Task: estimate the r2SCAN+rVV10 result for AlGeBr5 (Cc).
Answer: electron effective mass 0.88 m0

Task: estimate the r2SCAN with HSE06 band edges result for interstitial O in Cu2MgO4 (I41/a).
Answer: emission linewidth at 300 K for electron capture by the +1 charge state 0.45 eV

Q: What does r2SCAN+rVV10 give for Rb3SnS3 (C2/m)?
A: The number of 4p electrons per rubidium atom in filled states is 6.0, the centre of gravity of the occupied Rb 4p states with respect to the top of the valence band is -10.71 eV, the number of 5s electrons per tin atom in filled states is 1.2, the centre of gravity of the occupied Sn 5s states with respect to the top of the valence band is -7.69 eV, the number of 5p electrons per tin atom in filled states is 2.2 and the number of 3p electrons per sulfur atom in filled states is 5.0.

Q: What does r2SCAN give for alpha-Mg3As2 (at T = 300 K)?
A: The lattice thermal conductivity κl in the absence of isotopic disorder is 5.1 W m⁻¹ K⁻¹, the volumetric heat capacity at constant volume is 1.61 MJ/(m³ K), the heat-capacity-weighted anharmonic phonon linewidth as a percentage of frequency is 1.1 and the force from third-order IFCs as % of that from second-order IFCs at classical thermal displacements is 20.

Q: What does PBEsol give for Sr5Bi2OTe (P4/mmm)?
A: The reciprocal of the direction-averaged inverse hole effective mass is 0.157 m0, the polycrystalline shear modulus in the Voigt-Reuss-Hill approximation is 24.46 GPa, the Hill-averaged Young's modulus is 60.77 GPa, the elastic constant C11 is 80.57 GPa and the elastic constant C12 is 21.04 GPa.

Task: estimate the r2SCAN+rVV10 result for Ba4Ga4SnSe12 (P-42_1c) (at T = 600 K).
Answer: 50% thermal conductivity accumulation frequency at 100 nm grain size 30 1/cm and 90% thermal conductivity accumulation frequency at 100 nm grain size 75 1/cm

Q: What does HSE06 give for Ta2Se3 (P2_1/m) ((100) plane strained biaxially by -0.75%)?
A: The density of states within about 0.2 eV of the Fermi energy is 0.283 states/eV per atom, the E(ε) − E(0) is 0.922 meV per atom and the mean in-plane stress (negative in compression) is -1.218 GPa.

Task: estimate the r2SCAN result for Sr3La(CN2)2F5 (Cm).
Answer: E_above_hull 0.0 meV per atom, cohesive energy 5.80 eV atom⁻¹ and density ρ 4.44 g cm⁻³

Task: estimate the r2SCAN with HSE06 band edges result for substitutional N on the O site in CsSb(PO4)2 (P-3) (on the 6g position, fractional coordinates 0.06, 0.35, 0.37).
Answer: ε(1+/0) − Ev 0.58 eV, Ec − ε(1+/0) 4.66 eV, ε(0/1−) − Ev 2.59 eV and Ec − ε(0/1−) 2.65 eV

Task: estimate the r2SCAN result for Li3TbBi2S6 (C2/m).
Answer: E_form -1.27 eV atom⁻¹

Q: What does r2SCAN+rVV10 give for C4H6N4O2 (Cmcm)?
A: The E_form is -0.43 eV atom⁻¹.

Q: What does r2SCAN+rVV10 give for a-Sn–Zr–In–Zn–O (25.8 at.% Sn, 3.8 at.% Zr, 3.1 at.% In, 1.7 at.% Zn and 65.6 at.% O) (remark: a learned potential made the glass; this method failed its lab check; its conductivities tend to be low)?
A: The κAF at 600 K is 0.958 W m⁻¹ K⁻¹.

Q: What does r2SCAN give for BaYPd2As2 (P-3m1)?
A: The mean Ba Bader volume is 26.7 Å³, the mean Y Bader volume is 15.2 Å³, the mean Pd Bader volume is 22.7 Å³ and the mean As Bader volume is 25.4 Å³.

Task: estimate the Boltzmann equation in PET-MAD, on a structure that the potential relaxed and DFT didn't result for Mg2ZnS3 (Cc) (temperature: 300).
Answer: four-phonon scattering fraction for heat-carrying phonons at 300 K (BTE, MLIP) 7.0 %, MFP below which phonons contribute 50% of κ_lat at 300 K (ML potential, BTE) 103.8 nm, MLIP lattice thermal conductivity in the a direction at 300 K from the phonon BTE 15.47 W m⁻¹ K⁻¹, MLIP-BTE κl ∥ b at 300 K 12.28 W m⁻¹ K⁻¹ and phonon thermal conductivity along the c axis at 300 K from the BTE with an ML potential 15.75 W m⁻¹ K⁻¹

Q: What does HSE06 give for Co2Te3O8 (C2/c)?
A: The calculated direct band gap is 4.04 eV and the calculated band gap with SOC is 4.03 eV.

Task: estimate the PBEsol result for Y2Mn2CSi2 (C2/m) (P = 1.5 GPa).
Answer: density of states within about 0.2 eV of the Fermi energy 0.691 states/eV per atom, spin polarization near the Fermi level -8.70 % and maximum local spin moment 0.443 μ_B

Task: estimate the r2SCAN result for Ca3Pd2Zn2As4 (P-3m1).
Answer: resistivity–mean free path product along the worst axis 515 ×10⁻¹⁶ Ω m²

Task: estimate the r2SCAN result for Y2Ni4GaSn3 (P-4m2).
Answer: mean atoms-in-molecules (AIM) charge on Y 1.73 e, mean atoms-in-molecules (AIM) charge on Ni -0.67 e, mean atoms-in-molecules (AIM) charge on Ga -0.09 e and mean atoms-in-molecules (AIM) charge on Sn -0.24 e

Q: What does HSE06 + spin-orbit coupling give for free carriers (electrons) in ZnGaAlTe4 (I-4)?
A: The largest ratio of power factor to scattering time at 300 K is 4.5 ×10¹⁰ W/(m K² s), the largest ratio of power factor to scattering time at 600 K is 18 ×10¹⁰ W/(m K² s) and the largest ratio of power factor to scattering time at 900 K is 37 ×10¹⁰ W/(m K² s).

Q: What does r2SCAN give for Y5CSe4 (I4/mmm)?
A: The Y–C nearest-neighbor distance is 2.35 Å and the Y–Se nearest-neighbor distance is 2.84 Å.

Q: What does r2SCAN give for CoIr4Ga3 (I4/mmm)?
A: The E_form is -0.34 eV atom⁻¹.

Q: What does HSE06 give for the (110) surface plane of PrSiP3 (Pna2_1) (top layer half a plane of P, then SiP, Pr, Pr, P, SiP (out of SiP2) and P, from the bulk band edges) (remark: 4f levels left out)?
A: The VBM depth below vacuum is 4.48 eV.

Task: estimate the r2SCAN with HSE06 band edges result for a vacant As site in Na3AsS3 (P2_13) (at the defect's most favorable μ limit) (remark: further charges may be stable).
Answer: formation energy with the Fermi level at midgap 1.21 eV

Task: estimate the r2SCAN result for a complex of substitutional Ge on the Zr site and substitutional C on the O site in monoclinic ZrO2 (P2_1/c) (remark: the host may rearrange around C_O–Ge_Zr(+6); C_O–Ge_Zr(+6) may not be converged).
Answer: ε(6+/4+) − Ev 0.94 eV

Task: estimate the r2SCAN result for NiRuSb6 (C2/m).
Answer: mean Ni Bader volume 14.5 Å³, mean Ru Bader volume 19.4 Å³ and mean Sb Bader volume 26.9 Å³

Q: What does r2SCAN give for Y3MgIn2 (P4/mmm)?
A: The unscreened intraband plasma energy is 2.87 eV, the minimum unscreened plasma energy over polarizations is 2.04 eV, the lowest plasmon energy is 12.24 eV, the LSPR quality factor −ε′/ε″ (λ = 633 nm) is 0.22, the absorptance averaged over the solar spectrum in the opaque limit is 42 % and the daylight transmittance of a 10 nm film is 22 %.

Task: estimate the r2SCAN result for a small electron polaron in Sb2(SO4)3 (P2_1/c).
Answer: EST 1.62 eV, Ec − Et 3.84 eV, energy cost of the lattice distortion 2.22 eV and activation energy for hopping 0.81 eV

Q: What does r2SCAN give for MgGeTeO6 (P-31c)?
A: The Ge–O nearest-neighbor distance is 1.90 Å, the Te–O nearest-neighbor distance is 1.93 Å and the Mg–O nearest-neighbor distance is 2.16 Å.

Task: estimate the HISS result for ScPt2Zn (I4/mmm).
Answer: elastic constant C13 137.2 GPa, elastic constant C33 257.4 GPa, elastic constant C44 95.75 GPa, ν_VRH 0.304, speed of sound (longitudinal, polycrystalline) 4.590 km s⁻¹ and transverse sound velocity vt of the polycrystalline aggregate 2.437 km s⁻¹

Task: estimate the r2SCAN+U+rVV10 result for Pb2MnI6 (P-31m).
Answer: I-site Vzz 4.83 ×10²¹ V/m², iodine electric field gradient (EFG) asymmetry parameter 0.48, size of the I NMR quadrupolar coupling CQ 80.4 MHz and highest NQR transition frequency for I 23.2 MHz

Q: What does r2SCAN give for Ti4SnC2Bi (P-6m2)?
A: The ε′(633 nm) is 0.95 and the dielectric loss factor ε″ at 633 nm wavelength is 17.

Task: estimate the r2SCAN+rVV10 with HSE06 band edges result for BaTiF6 (01-12) deposited on Al2TiO5 (010).
Answer: valence band discontinuity ΔEv (positive if higher in the film) -2.73 eV and conduction band discontinuity ΔEc (positive if higher in the film) -0.812 eV